First-principles data

[r²SCAN] CaF2 (Fm-3m): magnetic moment = 0.00 μB per formula unit
[rev-vdW-DF2] CsCl-type iron monoaluminide (remark: other calculations of this phase find no net moment): magnetic moment = 0.62 μB per formula unit
[r2SCAN+U] KTl2Ni2F7 (I4/mmm): magnetic moment = 0.00 μB per formula unit
[HSE] Mn8Os2SiGe (C2/m) (remark: another spin order may be lower): magnetic moment = 29.76 μB per formula unit
[HSE] Ba2CaSnTe4 (Pmc21): magnetic moment = 0.00 μB per formula unit
[r²SCAN] HfMo2Mn (Fm-3m): magnetic moment = 0.00 μB per formula unit
[r2SCAN+U] Mn2Ga2O5 (P63/mmc): magnetic moment = 0.00 μB per formula unit
[GGA-PBEsol] PrAuO3 (R-3c) (remark: another spin order may be lower): magnetic moment = 1.8 μB per formula unit
[GGA-PBE] Fe2Co3Ni3 (Fmmm) (remark: another spin order may be lower): magnetic moment = 11.96 μB per formula unit
[r²SCAN] Mn3Fe7Ge6 (P-62m): magnetic moment = 26.54 μB per formula unit
[r²SCAN] HfTi3 (P6/mmm): magnetic moment = 0.00 μB per formula unit
[r2SCAN+rVV10] Sm4AlS2 (Cmcm) (remark: 4f moments left out; the magnetic order is undecided): magnetic moment = 0.86 μB per formula unit
[r²SCAN] Mg2Ta8V3Be36C30 (P4/mmm): magnetic moment = 0.00 μB per formula unit
[SOGGA] TiAu2 (I4/mmm): magnetic moment = 0.27 μB per formula unit
[r²SCAN] USiS (P4/nmm) (remark: other calculations of this phase find no net moment): magnetic moment = 1.84 μB per formula unit
[r²SCAN] KNd2CuS4 (Cmcm) (remark: 4f moments left out): magnetic moment = 0.00 μB per formula unit
[r2SCAN+U] CrP2O7 (P21): magnetic moment = 2.0 μB per formula unit
[HSE] Cr2MoRh9 (P-3m1) (remark: another spin order may be lower): magnetic moment = 4.63 μB per formula unit
[GGA-PBE] B2 LaMg (Pm-3m): magnetic moment = 0.00 μB per formula unit
[r²SCAN] ScHfCoCu (F-43m): magnetic moment = 0.50 μB per formula unit
[r²SCAN] Co5H (P-3m1): magnetic moment = 8.79 μB per formula unit
[r²SCAN] HfCoH7 (F-43m): magnetic moment = 0.00 μB per formula unit
[r2SCAN-L] Sr2FeO3 (Immm) (remark: other calculations of this phase find no net moment): magnetic moment = 3.00 μB per formula unit
[r2SCAN+U] GdMo16O44 (P1): magnetic moment = 8.00 μB per formula unit